First-principles data

DFT-r2SCAN run on Al7 Ga2 W2 in #12 finished: second-order elastic constant C44 = 78.6 GPa, second-order elastic constant C55 = 72.5 GPa, second-order elastic constant C66 = 61.3 GPa, second-order elastic constant C15 = 25.3 GPa, second-order elastic constant C25 = -5.0 GPa, second-order elastic constant C35 = 8.9 GPa
r²SCAN+rVV10 run on S4 Sn1 Sr3 in #139 finished: nearest-neighbour bond length d(Sn–S) = 2.97 angstrom, nearest-neighbour bond length d(Sr–S) = 2.98 angstrom
DFT-r2SCAN run on F6 Ga1 Sr1 in #225 finished: interband contribution to ε_2 at 3 eV = 0.00, interband contribution to ε_2 at 5 eV = 0.00
DFT-r2SCAN run on Ba9In3O2 in P-3m1 finished: V/N = 37.3 Å³ per atom
DFT-r2SCAN run on Nb2 Re1 S2 Se4 in #156 (remark: doubtful: it includes the strain energy of another functional's geometry) finished: E_form = -0.69 eV atom⁻¹
r²SCAN+rVV10 run on CsAgPtBr6 in P312 finished: hull distance = 106 meV per atom, atomisation energy per atom = 2.82 eV atom⁻¹, mass density = 4.60 g cm⁻³, formation energy E_f calculated with spin–orbit coupling (SOC) = -0.714 eV atom⁻¹
DFT-r2SCAN run on Ag1 F5 Zn2 in #63 finished: clamped-ion dielectric permittivity ε(∞) = 2.59, ionic part of the relative permittivity = 5.29, refractive index (RI) = 1.61, Δn = 0.010, normal-incidence reflectance below the band gap = 0.055, electronic contribution to the polarizability = 8.51 Å³ per formula unit
TM run on Cd3 Li1 O4 Rb1 in #8, v_O (q = 0) (site 1 of 4), 27-atom supercell, elemental reference states (remark: doubtful: it includes the strain energy of another functional's geometry) finished: E_f = 2.94 eV
DFT-r2SCAN run on Sr3CuAg in C2/m finished: second-order elastic constant C11 = 31.3 GPa, second-order elastic constant C12 = 12.1 GPa, second-order elastic constant C13 = 10.5 GPa, second-order elastic constant C22 = 38.9 GPa, second-order elastic constant C23 = 13.0 GPa, second-order elastic constant C33 = 35.5 GPa
DFT-r2SCAN run on MgNbF6 in C2/m finished: hull distance = 11 meV per atom, atomisation energy per atom = 5.15 eV atom⁻¹, mass density = 3.32 g cm⁻³
r²SCAN+SOC run on Al3 La2 Zn5 in #115, at a pressure of 3 GPa finished: V/N = 19.2 Å³ per atom
DFT-HSE06 run on Cs1 S4 Ta1 in #2 finished: theoretical band gap E_g = 1.81 eV
r²SCAN+SOC run on Na3As-type Li₃P, conduction-band electrons finished: Seebeck coefficient at 600 K and a carrier concentration of 1e+18 cm⁻³ = -496 μV K⁻¹, Seebeck coefficient at 600 K and a carrier concentration of 1e+19 cm⁻³ = -300 μV K⁻¹, Seebeck coefficient at 600 K and a carrier concentration of 1e+20 cm⁻³ = -126 μV K⁻¹
r²SCAN+rVV10 run on amorphous Sn53Zn31W16 oxide (remark: a learned potential made the glass) finished: ρ = 6.348 g cm⁻³, E-modulus = 93.845 GPa, cation coordination number (mean) = 5.297, average bond length = 2.014 angstrom, formation energy = -1.811 eV atom⁻¹
DFT-r2SCAN run on Fe1 La1 N2 in #152 finished: V/N = 14.5 Å³ per atom
DFT-r2SCAN run on Ca7 Ge6 in #62 finished: shear modulus of elasticity = 31.5 GPa, E-modulus = 77.0 GPa, Poisson ratio = 0.22, mass density = 3.57 g cm⁻³, bulk modulus = 45.7 GPa, A^U = 0.17